DFT-PBEsol run on wurtzite boron monophosphide, [1-100], [11-20] shear strain component = +2.25% (remark: doubtful) finished: average electron effective mass = 0.31 m_0; vs observed: unstrained BP (zincblende, F-43m): electron mass 0.67 m_e (300 K)
r2SCAN+rVV10 run on strontium lanthanum silver selenide SrLaAgSe3 (Pnma, #62) finished: average electron effective mass = 0.92 m_0
r2SCAN+U run on strontium nickel vanadium oxide SrNi2V2O8 (I41cd, #110) finished: average electron effective mass = 7.20 m_0
DFT (r2SCAN) run on strontium calcium zinc arsenide SrCaZn2As3 (C2/m, #12) finished: average electron effective mass = 0.33 m_0
DFT (LDA) run on Ca2SSe2Sr (Immm, #71) (remark: doubtful) finished: average electron effective mass = 0.37 m_0
DFT (r2SCAN) run on plutonium niobium oxide PuNbO6 (R-3, #148) finished: average electron effective mass = 1.30 m_0
r2SCAN+rVV10 run on lead sulphide (P63/m, #176) finished: average electron effective mass = 0.44 m_0; vs observed: PbS (halite, Fm-3m): electron mass 0.16 m_e (density-of-states)
r2SCAN+rVV10 run on NaC6O2Br4 (P21/c) finished: average electron effective mass = 5.10 m_0
r2SCAN+rVV10 run on ordered BaTe0.5S0.5 (R3m, #160) finished: average electron effective mass = 0.56 m_0
DFT (r2SCAN) run on defect stannite ZnGa2Se4 (I-42m) finished: average electron effective mass = 0.17 m_0
DFT (r2SCAN) run on Lu2Mo3O12 (C2/c) finished: average electron effective mass = 3.70 m_0
r2SCAN+rVV10 run on francium thallium gallium chloride Fr2TlGaCl6 (Fm-3m, #225) finished: average electron effective mass = 0.40 m_0
r2SCAN+rVV10 run on AgBi3Se5 (C2/m) finished: average electron effective mass = 0.26 m_0
r2SCAN+rVV10 run on CeS6Sb3 (P21/m, #11) finished: average electron effective mass = 0.59 m_0
DFT (r2SCAN) run on F3HMgRb2 (Immm, #71) finished: average electron effective mass = 0.76 m_0
r2SCAN+U+rVV10 run on K2Tl2CrCl6 (C2/m) finished: average electron effective mass = 2.00 m_0
SCAN+rVV10 run on scheelite-type scandium orthovanadate (remark: doubtful) finished: average electron effective mass = 3.48 m_0
r2SCAN+D3(BJ)-ATM run on LaLuCu2O2S2 (P4mm) finished: average electron effective mass = 0.36 m_0
HSE06+SOC run on hexagonal GST-124 finished: average electron effective mass = 0.10 m_0
r2SCAN+U run on Ca2CrO4Cl (Pbcm) finished: average electron effective mass = 3.60 m_0
r2SCAN+rVV10 run on C15H15F2NO3 (P-1) finished: average electron effective mass = 8.20 m_0
DFT (r2SCAN) run on SrCaO2 (R-3m), +1% biaxial strain in the (0001) plane finished: average electron effective mass = 0.54 m_0
r2SCAN+U run on CsTi(SO4)2 (P-1) finished: average electron effective mass = 10.00 m_0
r2SCAN+U+rVV10 run on titanium vanadium chloride Ti2VCl6 (C2/m, #12) finished: average electron effective mass = 19.00 m_0
LMBJ run on magnesium gallium oxide Mg3Ga2O6 (R3m, #160), lattice parameters set to Mg3In2O6 values finished: average electron effective mass = 0.42 m_0
r2SCAN+rVV10 run on potassium gold indium chloride K2AuInCl6 (P1, #1) finished: average electron effective mass = 0.65 m_0
r2SCAN+rVV10 run on potassium lanthanum iodide KLaI4 (P2/m, #10) finished: average electron effective mass = 2.60 m_0
r2SCAN+rVV10 run on InP2Rb2S7 (C2/m, #12) finished: average electron effective mass = 1.00 m_0
DFT-PBEsol run on cesium rubidium lead chloride CsRbPb2Cl6 (Pmn21, #31) finished: average electron effective mass = 0.81 m_0
r2SCAN+rVV10 run on Na3CeU2Se6 (C2/m) finished: average electron effective mass = 0.38 m_0
r2SCAN+rVV10 run on cesium thallium iodide Cs4TlI5 (I4, #79) finished: average electron effective mass = 0.63 m_0
DFT (r2SCAN) run on lanthanum platinum oxide La6PtO12 (R-3, #148) finished: average electron effective mass = 5.40 m_0